Simulation summary

[DFT (r2SCAN)] Ca2CoRu3Si4 (space group P-4m2): cell volume V (Z = 1) = 163.8 Å³
[r2SCAN-L] tetragonal Al₃Zr (space group P4/mmm, no. 123): conventional cell volume = 70.18 Å³, number of formula units Z = 1
[hybrid DFT (HSE06)] orthorhombic MoWAl (space group Cmcm, no. 63): cell volume V (Z = 4) = 183.8 Å³
[DFT-PBEsol] orthorhombic Th₂SiGe (space group Pmc2₁, no. 26): conventional cell volume = 193.5 Å³, number of formula units Z = 2, volume per atom = 24.19 Å³
[OFR2] trigonal Sn₃Ge₂Si₃ (space group P3m1, no. 156): conventional cell volume = 204.6 Å³, number of formula units Z = 1, volume per atom = 25.57 Å³
[GFN1-xTB (tight binding)] fcc Ag: unit cell volume = 75.69 Å³, number of atoms in the cell = 4, volume per atom = 18.92 Å³
[hybrid DFT (HSE06)] Au3Ag4 (space group I4/mmm): unit-cell volume = 249.1 Å³, number of formula units Z = 2
[hybrid DFT (HSE06)] tetragonal Ta₂W₂Ag (space group I4/mmm, no. 139): volume of the unit cell = 170.6 Å³, number of formula units Z = 2
[PET-OMat-S (machine-learned potential)] cubic SrHg (space group Pm3̄m, no. 221): volume of the unit cell = 64.61 Å³, number of formula units Z = 1
[DFT (r2SCAN)] cubic MgTiIrRh (space group F4̄3m, no. 216): cell volume V (16 atoms) = 232.5 Å³
[DFT (r2SCAN)] hexagonal CsSmO₂ (space group P6₃/mmc, no. 194): unit cell volume (8 atoms) = 156.2 Å³, volume per atom = 19.53 Å³
[MS2] tetragonal GeTiO₃ (space group P4mm, no. 99): unit-cell volume (Z = 1) = 60.89 Å³